Computed values

Formula & Space group & Method & Remark & Result \\
\hline
Ca6SiGeO2 & Imm2 & PBE & - & cell volume 424.9 Å³; number of formula units Z 2 \\
Y4TeSSe4 & Cm & PBEsol & - & volume of the conventional unit cell 560.0 Å³; number of formula units Z 2 \\
Ni19Ho5P12 & P-62m & r²SCAN & - & unit-cell volume 460.8 Å³; number of atoms in the cell 36 \\
HgZnO2 & I-42d & PBEsol & - & cell volume V (16 atoms) 228.1 Å³ \\
BaNi2P2 & I4/mmm & CHGNet 0.3.0 (machine-learned potential) & - & unit-cell volume 185.3 Å³; number of formula units Z 2; volume per atom 18.53 Å³ \\
MgRbCsGeTe4 & C2 & r2SCAN+rVV10 & - & volume of the conventional unit cell (Z = 2) 634.2 Å³; volume per atom 39.64 Å³ \\
FeSbO4 & Pnc2 & r2SCAN+U & - & conventional cell volume 130.9 Å³; number of formula units Z 2 \\
nickel oxide (NiO) & Fm-3m & PBEsol, at 300 K with vibrations, on the crystal relaxed again in that & - & unit-cell volume (Z = 4) 70.88 Å³ \\
ordered W0.5Mo0.5O3 & P4/n & vdW-DF-cx & - & volume of the conventional unit cell 213.7 Å³; number of atoms in the cell 16 \\
Nb2CoCu & I4/mmm & MACE-MPA-0 (machine-learned potential) & - & cell volume (16 atoms) 235.4 Å³ \\
Sn4PbGeSi2 & Cm & LDA & - & unit cell volume 449.5 Å³; number of atoms in the cell 16 \\
PtSc6Se5 & C2/m & PET-MAD-S 1.6 (machine-learned potential) & - & cell volume V 506.0 Å³; number of formula units Z 2 \\
rock-salt magnesium sulfide & - & PBEsol+D3(BJ) & - & cell volume V (Z = 4) 136.1 Å³ \\
Fe7Ba6O16Cl & I-42d & r2SCAN+U+rVV10 & - & cell volume V (Z = 4) 2248 Å³; volume per atom 18.73 Å³ \\
Yb5Ge4 & Pnma & r²SCAN & - & conventional cell volume (36 atoms) 862.6 Å³ \\
CuAg6 & R-3 & r²SCAN & - & cell volume (hexagonal axes, 21 atoms) 346.7 Å³ \\
Ba2Sb2O5 & P21/c & r²SCAN & - & volume of the unit cell 324.7 Å³; number of formula units Z 2 \\
GaAgSiSe4 & P2221 & r²SCAN & - & unit cell volume 358.0 Å³; number of atoms in the cell 14 \\
layered LiRhO2 & R-3m & PBE & - & unit-cell volume (hexagonal axes) 116.6 Å³; number of formula units Z 3; volume per atom 9.714 Å³ \\
TaRuO4 & Cmmm & PBE & - & cell volume 138.4 Å³; number of formula units Z 2; volume per atom 11.53 Å³ \\
Ge3SiC2 & P1 & r²SCAN & - & cell volume V 88.56 Å³; number of formula units Z 1 \\
ordered TlAl0.5Ga0.5S2 & I-42m & r2SCAN+SOC & - & unit cell volume 396.2 Å³; number of atoms in the cell 16 \\
In3ZnMg4 & P4/mmm & r²SCAN & - & volume of the unit cell (8 atoms) 171.2 Å³; volume per atom 21.40 Å³ \\
VMnAl & I4mm & r²SCAN & - & cell volume 75.64 Å³; number of formula units Z 2 \\
YScInN3 & I4mm & MACE-MPA-0 (machine-learned potential) & - & cell volume (Z = 2) 158.8 Å³ \\
Cu2HgSiS2TeSe & P1 & PET-OMAD-S (machine-learned potential) & - & unit cell volume 171.8 Å³; number of formula units Z 1; volume per atom 21.48 Å³ \\
Bi4Rh3CoS4 & R3 & PET-OMat-S (machine-learned potential) & - & volume of the unit cell (hexagonal axes) 699.3 Å³; number of atoms in the cell 36; volume per atom 19.42 Å³ \\
TaNbSb2O10 & Pm & PBEsol & - & cell volume V 192.9 Å³; number of formula units Z 1 \\
InSc2Cu3O6 & P63/mcm & r2SCAN+U & - & unit cell volume (Z = 2) 314.4 Å³; volume per atom 13.10 Å³ \\
Ga2RhK & P4/nmm & r2SCAN+rVV10 & - & cell volume V (Z = 2) 213.6 Å³ \\
V4Ag3O12 & P2/c & r2SCAN+U & - & volume of the conventional unit cell 551.0 Å³; number of formula units Z 2; volume per atom 14.50 Å³ \\
InAu2PdCo & P3m1 & mBEEF & not the ground state & unit cell volume (5 atoms) 89.64 Å³ \\